compound	symmetry	theory	remark	result
ZrS2/WSTe heterobilayer	-	r2SCAN+rVV10 with HSE06 band edges	unreliable, as it has next to no gap; this method failed a lab check: barrier for holes	valence band offset E_v(WSTe) − E_v(ZrS2) 1.77 eV
Co4Ni8Pt	C2/m	DFT (r2SCAN)	-	saturation magnetisation μ_0M_s 1.12 T; P(E_F) -73 %